First-principles data

Rh2Zn3Sn2 [P63/mmc] by DFT (r2SCAN) → plasma frequency 5.52 eV, rms Fermi velocity 6.99 ×10⁵ m/s, resistivity times mean free path 11.7 ×10⁻¹⁶ Ω m², lowest plasma frequency 4.29 eV, highest plasma frequency 6.05 eV, resistivity times mean free path along best axis 9.75 ×10⁻¹⁶ Ω m²
intermetallic V12ZnSn3 [Pmmm] by DFT (r2SCAN) → states at Fermi level with spin-orbit coupling 0.54 per eV per atom
C22H20Br2N4O6S2 [P-1] by r²SCAN+rVV10 shifted to the HSE06 gap → refractive index at long wavelengths 1.87, electronic permittivity 3.49, refractive index at 589 nm 1.97, birefringence at long wavelengths 0.613, birefringence at 589 nm 0.805, onset of direct absorption at 1 per μm 3.30 eV
intermetallic ScPt9In2 [P4/mmm] by DFT (r2SCAN) → reflectance (450 nm) 65 %, reflectance (550 nm) 61 %, reflectance (633 nm) 63 %, reflectance (650 nm) 62 %